Simulation summary

Crystal  Symmetry  Case  Method  Remark  Result
orthorhombic PbGaO4B  Pnma, #62  n-type conduction  r2SCAN + SOC  -  Seebeck coefficient α for a doping density of 1e+18/cm³ at 900 K -744 μV K⁻¹; Seebeck coefficient α for a doping density of 1e+19/cm³ at 900 K -546 μV K⁻¹; Seebeck coefficient α for a doping density of 1e+20/cm³ at 900 K -348 μV K⁻¹; Seebeck coefficient α for a doping density of 1e+21/cm³ at 900 K -154 μV K⁻¹
PdIn6Ga2O8  Fm-3m  electrons  HSE06 + SOC  -  Seebeck coefficient α for a doping density of 1e+18/cm³ at 900 K -440 μV K⁻¹; Seebeck coefficient α for a doping density of 1e+19/cm³ at 900 K -249 μV K⁻¹; Seebeck coefficient α for a doping density of 1e+20/cm³ at 900 K -107 μV K⁻¹
orthorhombic AuAsTe  Pca21, #29  positive charge carriers (holes)  HSE06 + SOC  -  Seebeck coefficient α for a doping density of 1e+18/cm³ at 900 K 89 μV K⁻¹; Seebeck coefficient α for a doping density of 1e+19/cm³ at 900 K 466 μV K⁻¹; Seebeck coefficient α for a doping density of 1e+20/cm³ at 900 K 306 μV K⁻¹; Seebeck coefficient α for a doping density of 1e+21/cm³ at 900 K 135 μV K⁻¹
monoclinic Li2B6O9F2  Cc, #9  positive charge carriers (holes)  HSE06 + SOC  The holes are so heavy that they may hop rather than move in bands, which the calculation assumes  Seebeck coefficient α for a doping density of 1e+18/cm³ at 900 K 792 μV K⁻¹; Seebeck coefficient α for a doping density of 1e+19/cm³ at 900 K 594 μV K⁻¹; Seebeck coefficient α for a doping density of 1e+20/cm³ at 900 K 395 μV K⁻¹; Seebeck coefficient α for a doping density of 1e+21/cm³ at 900 K 194 μV K⁻¹
Ba2SrS3  P-3m1  electrons  r2SCAN + SOC  -  Seebeck coefficient α for a doping density of 1e+18/cm³ at 900 K -645 μV K⁻¹; Seebeck coefficient α for a doping density of 1e+19/cm³ at 900 K -447 μV K⁻¹; Seebeck coefficient α for a doping density of 1e+20/cm³ at 900 K -253 μV K⁻¹; Seebeck coefficient α for a doping density of 1e+21/cm³ at 900 K -87 μV K⁻¹
monoclinic Ga7InN8  Cm, #8  positive charge carriers (holes)  HSE06 + SOC  -  Seebeck coefficient α for a doping density of 1e+18/cm³ at 900 K 767 μV K⁻¹; Seebeck coefficient α for a doping density of 1e+19/cm³ at 900 K 569 μV K⁻¹; Seebeck coefficient α for a doping density of 1e+20/cm³ at 900 K 372 μV K⁻¹; Seebeck coefficient α for a doping density of 1e+21/cm³ at 900 K 184 μV K⁻¹
orthorhombic Ba3Te2Se  Immm, #71  n-type conduction  r2SCAN + SOC  -  Seebeck coefficient α for a doping density of 1e+18/cm³ at 900 K -635 μV K⁻¹; Seebeck coefficient α for a doping density of 1e+19/cm³ at 900 K -437 μV K⁻¹; Seebeck coefficient α for a doping density of 1e+20/cm³ at 900 K -244 μV K⁻¹; Seebeck coefficient α for a doping density of 1e+21/cm³ at 900 K -89 μV K⁻¹
orthorhombic titanium trisulfide  Cmcm, #63  n-type conduction  r2SCAN + SOC  The undoped crystal's own electrons and holes change the coefficient by 10 μV/K or more up to 10¹⁹ per cm³ at 600 K and up to 10²⁰ at 900 K, and the second set's often at heavier doping and lower temperature too. Those values, of which some even have their sign reversed, hang on the gap, and on giving electrons and holes the same relaxation time. r2SCAN usually makes a gap too narrow. HSE06 gives these bands a gap of 1.00 eV  Seebeck coefficient α for a doping density of 1e+19/cm³ at 900 K -126 μV K⁻¹; Seebeck coefficient α for a doping density of 1e+20/cm³ at 900 K -264 μV K⁻¹; Seebeck coefficient α for a doping density of 1e+21/cm³ at 900 K -118 μV K⁻¹
tetragonal CaRb2H4  I4/mmm, #139  n-type conduction  r2SCAN + SOC  -  Seebeck coefficient α for a doping density of 1e+18/cm³ at 900 K -719 μV K⁻¹; Seebeck coefficient α for a doping density of 1e+19/cm³ at 900 K -520 μV K⁻¹; Seebeck coefficient α for a doping density of 1e+20/cm³ at 900 K -323 μV K⁻¹; Seebeck coefficient α for a doping density of 1e+21/cm³ at 900 K -137 μV K⁻¹
hexagonal InBa3B9O18  P63/m, #176  positive charge carriers (holes)  HSE06 + SOC  -  Seebeck coefficient α for a doping density of 1e+18/cm³ at 900 K 791 μV K⁻¹; Seebeck coefficient α for a doping density of 1e+19/cm³ at 900 K 593 μV K⁻¹; Seebeck coefficient α for a doping density of 1e+20/cm³ at 900 K 395 μV K⁻¹; Seebeck coefficient α for a doping density of 1e+21/cm³ at 900 K 197 μV K⁻¹
monoclinic AlGaLa2O6  C2/m, #12  positive charge carriers (holes)  r2SCAN + SOC  -  Seebeck coefficient α for a doping density of 1e+18/cm³ at 900 K 872 μV K⁻¹; Seebeck coefficient α for a doping density of 1e+19/cm³ at 900 K 674 μV K⁻¹; Seebeck coefficient α for a doping density of 1e+20/cm³ at 900 K 475 μV K⁻¹; Seebeck coefficient α for a doping density of 1e+21/cm³ at 900 K 278 μV K⁻¹
S4I2O15  P1  holes  HSE06 + SOC  The holes are so heavy that they may hop rather than move in bands, which the calculation assumes  Seebeck coefficient α for a doping density of 1e+18/cm³ at 900 K 742 μV K⁻¹; Seebeck coefficient α for a doping density of 1e+19/cm³ at 900 K 544 μV K⁻¹; Seebeck coefficient α for a doping density of 1e+20/cm³ at 900 K 345 μV K⁻¹; Seebeck coefficient α for a doping density of 1e+21/cm³ at 900 K 143 μV K⁻¹